RbLiCe2S4 in Cmcm, #63 (600 K) was studied in r2SCAN+rVV10, where its phonon frequency below which 50% of the heat is carried equals 38 1/cm and its phonon frequency below which 90% of the heat is carried equals 108 1/cm.

AgPtAuF6 in P-31c, #163 was studied in r²SCAN, where its ΔE(VB1–VB2) equals 0.00 eV.

A two-dimensional (2D) nanosheet of Sn2Se3 in P-3m1, #164 (2-layer) was studied in r2SCAN+D3(BJ), where its cleaving energy equals 0.4 J/m².

Within r²SCAN, YScCu2Si2 in P-3m1 is found to have an electric field gradient (EFG) V_zz at copper nuclei of 5.73 ×10²¹ V/m², a copper electric field gradient (EFG) asymmetry parameter of 0.00, an absolute value of the nuclear quadrupole coupling constant of copper of 30.5 MHz, a highest nuclear quadrupole resonance frequency of copper of 15.3 MHz, an electric field gradient (EFG) V_zz at silicon nuclei of 1.26 ×10²¹ V/m² and a silicon electric field gradient (EFG) asymmetry parameter of 0.00.

HoBe13 in Fm-3c, #226 was studied in r²SCAN, where its optical absorption per unit volume of a small spherical particle in water between 400 and 700 nm equals 15 μm²/μm³ and its optical absorption per unit volume of a small spherical particle in water between 700 and 1350 nm equals 8.3 μm²/μm³.

Within HSE, a neutral bromine vacancy (VBr) (site 1 of 2) in CsSnFBr2 in P-1, #2 (30-atom supercell, referenced to the pure elements) is found to have an energy of formation of 2.9 eV.

Within r²SCAN, BaIrP in P2_13, #198 is found to have a NN Ir–P separation of 2.33 Å and a NN Ba–Ir separation of 3.07 Å.

BaSr2Sb2 in P-3m1, #164 (600 K) was studied in r2SCAN+rVV10, where its frequency at 50% cumulative lattice thermal conductivity for 100 nm grains equals 40 1/cm and its frequency at 90% cumulative lattice thermal conductivity for 100 nm grains equals 80 1/cm.

Within r²SCAN, Ba5Re3O15Br in P6_3cm, #185 is found to have a m_h (∥ ab) of 20 m0 and a hole effective mass along the c axis of 12 m0.

Within r2SCAN+rVV10, the LaPd3(111) [Pm-3m]/CaTi2O4(010) [Cmcm] interface is found to have an interfacial work of separation of 1.90 J/m², a closest atomic contact across the interface of 2.22 Å and a contact potential across the interface of -0.343 eV.

RbCr3O8 in C2/m, #12 (300 K) was studied in r2SCAN+U, where its C_V/V equals 1.92 MJ/(m³ K) and its 3rd-order/2nd-order force ratio in percent for thermal displacements with classical statistics equals 14.

Within HSE, a vanadium-on-copper substitution in Y3CuO6 in P-1, #2 (remark: further charges may be stable) is found to have a charge-state transition level (+2/+1) referenced to the VBM of 0.74 eV, a charge-state transition level (+2/+1) under the CBM of 1.52 eV, a charge-state transition level (+1/0) referenced to the VBM of 1.60 eV and a charge-state transition level (+1/0) under the CBM of 0.65 eV.

Within r2SCAN+rVV10, Ca4P2Te in I-42d, #122 is found to have a bulk elastic modulus of 48 GPa.

Cs2KMnF6 in I4/mmm, #139 was studied in r2SCAN+U, where its V/N equals 18 Å3/atom.

Sr2CaMg2 in P4/mbm, #127 was studied in r²SCAN, where its ΔH_f equals 0.0 eV/atom.

Cu2Cr2O7 in Fdd2, #43 was studied in r2SCAN+U, where its hole eff. mass (a direction) equals 1.1 m0, its hole effective mass along the c axis equals 2.5 m0 and its hole effective mass along the b axis equals 11 m0.

Al on Si's site next to C on N's site in Si2N2O in Cmc21 was studied in HSE (remark: the host may rearrange around Al_Si–C_N(+2)), where its association energy (E_F at the VBM, positive = bound) equals 1.85 eV.

Within r²SCAN, FeAsO in P2_1/c, #14 is found to have a NN As–O separation of 1.90 Å and a NN Fe–O separation of 2.03 Å.

crystalline Ta3WC4 on ZrO2, with 4.5 interfacial O atoms per nm² was studied in r2SCAN with HSE06 band edges (remark: a learned potential made the glass; doubtful), where its E_F − E_v at the interface equals 2.811 eV.

Within r2SCAN+rVV10, AuGaTe2 in P1, #1 is found to have a 5d-projected electron count per Au site in the occupied bands of 9.6, a normalized first moment of the occupied Au 5d projected density of states about the VBM of -4.25 eV, a 4s-projected electron count per Ga site in the occupied bands of 1.2, a normalized first moment of the occupied Ga 4s projected density of states about the VBM of -6.94 eV, a 4p-projected electron count per Ga site in the occupied bands of 1.9 and a 5s-projected electron count per Te site in the occupied bands of 1.8.

Within r²SCAN, SrRuSbO6 in P312, #149 is found to have an elastic tensor component C11 of 227 GPa, an elastic tensor component C12 of 113 GPa, an elastic tensor component C13 of 59.7 GPa, an elastic tensor component C33 of 107 GPa, an elastic tensor component C44 of 42.3 GPa and an elastic tensor component C15 of -15.4 GPa.

Within HSE, Li2AgF4 in C2/c, #15 is found to have a theoretical smallest direct gap of 3.15 eV.

Within r²SCAN, La2CF2 in P-3m1, #164 is found to have a highest polar LO phonon frequency of 503 1/cm.

Within r²SCAN, Ti4MoIr5 in P4/mmm, #123 is found to have a reflectivity (450 nm) of 58 %, a reflectivity (550 nm) of 58 %, a reflectivity (633 nm) of 57 % and a reflectivity (650 nm) of 56 %.